Q: What does r²SCAN give for TcIrAl<sub>3</sub> [Cmcm, no. 63]?
A: The volume of the conventional unit cell is 275.6 Å³ and the number of formula units Z is 4.

Q: What does GGA-PBEsol give for Sr<sub>2</sub>SnSbP [Cm, no. 8]?
A: The cell volume (20 atoms) is 603.3 Å³ and the volume per atom is 30.17 Å³.

Q: What does PET-OMAD-S (machine-learned potential) give for Li<sub>3</sub>Lu<sub>2</sub>ScPt<sub>3</sub>Sn<sub>3</sub> [Imm2, no. 44]?
A: The unit cell volume is 420.9 Å³ and the number of formula units Z is 2.

Task: estimate the r²SCAN result for Ba6AgAu5 [Immm].
Answer: unit cell volume 769.2 Å³ and number of atoms in the cell 24